{"formula": "Pt3Ti/amorphous HfO2 interface", "xc": "r2SCAN with HSE06 band edges", "remark": "a learned potential made the glass; doubtful", "ΦBp [eV]": 3.285}
{"formula": "single-layer BiOI supported on Cu(111)", "xc": "r2SCAN+rVV10 with HSE06 band edges", "remark": "this method failed a lab check: a barrier's change between two contacts, against spectra", "ΦBp [eV]": 2.56}